DFT results

SbInSe₂ (Cm) by r²SCAN -> cell volume (Z = 2) 232.7 Å³